Simulation summary

BaCa2Sr8 [C2/m] by DFT-r2SCAN → barium electric field gradient (EFG) asymmetry parameter 0.10, calcium electric field gradient (EFG) asymmetry parameter 0.71
Al2Co2FeHf2Ir [P-4m2] by DFT-r2SCAN → hafnium electric field gradient (EFG) asymmetry parameter 0.78, EFG V_zz (Fe) 0.91 ×10²¹ V/m², iron electric field gradient (EFG) asymmetry parameter 0.84
VCoPdPt [I-4m2] by DFT-r2SCAN → palladium electric field gradient (EFG) asymmetry parameter 0.00, absolute value of the nuclear quadrupole coupling constant of palladium 110 MHz, position of the highest-frequency peak in the palladium NQR spectrum 33.1 MHz
AuC2PTi4 [P-6m2] by DFT-r2SCAN → carbon electric field gradient (EFG) asymmetry parameter 0.00, EFG V_zz (P) -3.60 ×10²¹ V/m², phosphorus electric field gradient (EFG) asymmetry parameter 0.00
Cu2GaBS4 [I-4] by DFT-r2SCAN → sulfur electric field gradient (EFG) asymmetry parameter 0.91, absolute value of the nuclear quadrupole coupling constant of sulfur 15.8 MHz, position of the highest-frequency peak in the sulfur NQR spectrum 8.91 MHz
CaCs4O12U3 [Im-3m] by DFT-r2SCAN → uranium electric field gradient (EFG) asymmetry parameter 0.00
WRhPdPt [P4mm] by DFT-r2SCAN → tungsten electric field gradient (EFG) asymmetry parameter 0.00, EFG V_zz (Rh) 3.60 ×10²¹ V/m², rhodium electric field gradient (EFG) asymmetry parameter 0.00, EFG V_zz (Pd) 1.28 ×10²¹ V/m², palladium electric field gradient (EFG) asymmetry parameter 0.00
F12Li3Mg4Na [Im-3] by DFT-r2SCAN → magnesium electric field gradient (EFG) asymmetry parameter 0.00, absolute value of the nuclear quadrupole coupling constant of magnesium 0.400 MHz, position of the highest-frequency peak in the magnesium NQR spectrum 0.120 MHz, EFG V_zz (F) 3.36 ×10²¹ V/m², fluorine electric field gradient (EFG) asymmetry parameter 0.61
Ir2SnU2 [P4/mbm], recoil-free γ-ray resonance absorption by tin-119 by DFT-r2SCAN → tin electric field gradient (EFG) asymmetry parameter 0.00
AuPt2Ru [R-3m] by DFT-r2SCAN → ruthenium electric field gradient (EFG) asymmetry parameter 0.00
KBa2O [Cmme] by r2SCAN+rVV10 → potassium electric field gradient (EFG) asymmetry parameter 0.24, barium electric field gradient (EFG) asymmetry parameter 0.64
HfMg2O4 [Fd-3m] by DFT-r2SCAN → oxygen electric field gradient (EFG) asymmetry parameter 0.00, absolute value of the nuclear quadrupole coupling constant of oxygen 0.327 MHz, position of the highest-frequency peak in the oxygen NQR spectrum 0.098 MHz
Au4In2LaSc [R-3m] by DFT-r2SCAN → indium electric field gradient (EFG) asymmetry parameter 0.00, absolute value of the nuclear quadrupole coupling constant of indium 12.6 MHz, position of the highest-frequency peak in the indium NQR spectrum 2.10 MHz
BaCu3Ti4O12 [Im-3] by r2SCAN+U → titanium electric field gradient (EFG) asymmetry parameter 0.00, absolute value of the nuclear quadrupole coupling constant of titanium 3.68 MHz, position of the highest-frequency peak in the titanium NQR spectrum 0.789 MHz, EFG V_zz (O) -3.99 ×10²¹ V/m², oxygen electric field gradient (EFG) asymmetry parameter 0.49, absolute value of the nuclear quadrupole coupling constant of oxygen 2.47 MHz
CaSc2Ga6 [P6/mmm] by DFT-r2SCAN → gallium electric field gradient (EFG) asymmetry parameter 0.41, absolute value of the nuclear quadrupole coupling constant of gallium 19.5 MHz, position of the highest-frequency peak in the gallium NQR spectrum 10.0 MHz
HgIn2S4 [Fd-3m] by DFT-r2SCAN → sulfur electric field gradient (EFG) asymmetry parameter 0.00, absolute value of the nuclear quadrupole coupling constant of sulfur 7.78 MHz, position of the highest-frequency peak in the sulfur NQR spectrum 3.89 MHz